DFT results

We ran CHGNet 0.3.0 (machine-learned potential) on tetragonal CoGdSi3(100) surface (I4mm, No. 107) (4.0 Å film) and found that its E_surf is 0.85 J/m^2.
We ran r2SCAN on tetragonal SnPd5P(100) surface (P4/mmm, No. 123) (a half-occupied layer of Pd2Sn termination above Pd3P) and found that its E_surf is 1.29 J/m^2.
We ran r2SCAN+rVV10 on hexagonal Al6FeGe2(10-10) surface (P-62m, No. 189) (17.5 Å film) and found that its E_surf is 0.88 J/m^2.
We ran r2SCAN on the (010) surface of SmHfZr4GeNbO16 (P2) and found that its E_surf is 1.07 J/m^2.
When hexagonal Rh6CaAs4(10-11) surface (P-6m2, No. 187) is calculated with r2SCAN, the E_surf is 1.32 J/m^2.
We ran r2SCAN on the (120) surface of ScNi3 (Pmc21) and found that its E_surf is 2.15 J/m^2.
When the (21-30) surface of D019 Fe3Ge (P63/mmc) is calculated with r2SCAN, the E_surf is 1.70 J/m^2.
We ran r2SCAN on hexagonal Rh2Y(10-12) surface (P63/mmc, No. 194) and found that its E_surf is 1.91 J/m^2.
We ran r2SCAN+rVV10 on the (001) surface of Sb3Se4 (C2/m) (ending in Se over Sb) and found that its E_surf is 0.15 J/m^2.
When trigonal Zr5K4O12(20-23) surface (P-3m1, No. 164) is calculated with r2SCAN, the E_surf is 1.05 J/m^2.
We ran LDA on trigonal AlCaSiH(11-20) surface (P3m1, No. 156) (6.2 Å film) (remark: doubtful: it includes the strain energy of another functional's geometry) and found that its E_surf is 1.16 J/m^2.
We ran r2SCAN on the (110) surface of Er2Si2O7 (C2/m) (ending in 2 O over Er) and found that its E_surf is 1.21 J/m^2.
When the (311) surface of cubic silicon dioxide (SiO2) (Pn-3m, No. 224) is calculated with r2SCAN (remark: may be polar), the E_surf is 1.44 J/m^2. Measurements on SiO2 (phase not stated) find a mean surface energy of 0.287 J/m².
When the (100) surface of Rb2Pb2S3 (I213) is calculated with r2SCAN+rVV10 (remark: may be polar), the E_surf is 0.36 J/m^2.
When orthorhombic PtZn2O4(101) surface (Imma, No. 74) is calculated with r2SCAN+rVV10, the E_surf is 1.41 J/m^2.
When rhombohedral Ti11CaB24(01-11) surface (R-3m, No. 166) is calculated with r2SCAN, the E_surf is 3.23 J/m^2.
We ran r2SCAN on rhombohedral NiFe3(02-21) surface (R-3m, No. 166) (NiFe3 termination above NiFe3) and found that its E_surf is 2.38 J/m^2.
When orthorhombic BiLi2SbS4(100) surface (Pmn21, No. 31) is calculated with r2SCAN+D4, the E_surf is 0.45 J/m^2.
When 2H beta-copper thiocyanate(11-20) surface (CuSCN termination above CuSCN) is calculated with r2SCAN, the E_surf is 0.11 J/m^2.
When the (103) surface of LuNiZnSi2 (I-4m2) (no spin) is calculated with r2SCAN, the E_surf is 1.39 J/m^2.
We ran r2SCAN on tetragonal Bi2AlTi4(100) surface (I4/mcm, No. 140) (a half-occupied layer of Bi termination above Ti, a half-occupied layer of Bi and Ti) and found that its E_surf is 1.36 J/m^2.
When tetragonal CoZnS2(201) surface (P-4m2, No. 115) is calculated with r2SCAN (remark: may be polar), the E_surf is 0.92 J/m^2.
When tetragonal CoTaHf(100) surface (P4/mbm, No. 127) (no spin) is calculated with r2SCAN, the E_surf is 2.41 J/m^2.
When the (100) surface of Na2CdSnS4 (I-4) (12.9 Å film) is calculated with r2SCAN, the E_surf is 0.38 J/m^2.
We ran r2SCAN on triclinic GeSe2S(10-1) surface (P-1, No. 2) and found that its E_surf is 0.05 J/m^2.
We ran LDA on orthorhombic CoTiGe(100) surface (Pnma, No. 62) (6.1 Å film) (remark: doubtful: it includes the strain energy of another functional's geometry) and found that its E_surf is 2.42 J/m^2.
When orthorhombic Mn3As(001) surface (Cmcm, No. 63) (Mn3As termination above Mn3As) is calculated with r2SCAN, the E_surf is 1.15 J/m^2.
When hexagonal GaHoGe(10-12) surface (P63/mmc, No. 194) is calculated with r2SCAN, the E_surf is 0.61 J/m^2.
When monoclinic Ga2Ni3GeSi3(011) surface (Cm, No. 8) (no spin) is calculated with r2SCAN, the E_surf is 1.25 J/m^2.
When orthorhombic In3Mg2Ca3(010) surface (Immm, No. 71) (7.4 Å film) is calculated with HSE12s (remark: doubtful: it includes the strain energy of another functional's geometry), the E_surf is 0.62 J/m^2.
We ran HISS on orthorhombic ZrZn2Ge2(001) surface (Cmcm, No. 63) (7.6 Å film) (remark: doubtful: it includes the strain energy of another functional's geometry) and found that its E_surf is 1.37 J/m^2.
When cubic Pt2Zr4N(111) surface (Fd-3m, No. 227) is calculated with r2SCAN, the E_surf is 2.12 J/m^2.